DFT results

Sr<sub>4</sub>Te<sub>3</sub>O (Pm-3m) by PBE (remark: doubtful: the cell and its end members may not have kept one structure) => enthalpy of mixing ΔH<sub>mix</sub> from the Fm-3m end members SrO and SrTe 345.4 meV atom⁻¹